## BaCaSe2 [R-3m]
r2SCAN and r2SCAN+rVV10 results
ω_LO,max: 243 1/cm